Computed values

crystal; space group; system; method; remark; result
YPdAl5; P4/mmm; +0.5% uniaxial strain parallel to [100]; r2SCAN; -; "c lattice constant 6.868 angstrom; mass per unit volume 4.287 g/cm^3; ⟨d_NN⟩ 2.679 angstrom; shortest Y–X distance (X in the first shell) 2.976 angstrom; longest Y–neighbour distance in the first coordination sphere 3.052 angstrom; average transverse strain -0.075 %"
NaAuTe2; C2/m; biaxial ε_∥ = +2%, (001) plane; r2SCAN; doubtful; "c lattice constant 6.845 angstrom; relative change in the (001) interplanar spacing -1.938 %"
VFeF6; R-3; biaxial ε_∥ = +1%, (0001) plane; PBEsol; doubtful; c lattice constant 13.27 angstrom
ordered In0.4Ga0.6N; R3m; +0.5% uniaxial strain parallel to [11-20]; r2SCAN; -; "c lattice constant 41.03 angstrom; mass per unit volume 6.445 g/cm^3; ⟨d_NN⟩ 1.995 angstrom; shortest In–X distance (X in the first shell) 2.100 angstrom; longest In–neighbour distance in the first coordination sphere 2.176 angstrom; average transverse strain -0.137 %"
ordered In0.5Al0.5P; P-4m2; biaxial ε_∥ = -3%, (100) plane; r2SCAN; -; "c lattice constant 11.06 angstrom; mass per unit volume 3.824 g/cm^3; ⟨d_NN⟩ 2.407 angstrom; shortest In–X distance (X in the first shell) 2.489 angstrom; longest In–neighbour distance in the first coordination sphere 2.516 angstrom; relative change in the (100) interplanar spacing 2.205 %"
BaSrSn2N4; I-4; +1% uniaxial strain along [110]; r2SCAN; -; "c lattice constant 7.834 angstrom; mass per unit volume 6.040 g/cm^3; ⟨d_NN⟩ 2.226 angstrom; shortest Ba–X distance (X in the first shell) 2.722 angstrom; longest Ba–neighbour distance in the first coordination sphere 2.723 angstrom; average transverse strain -0.482 %"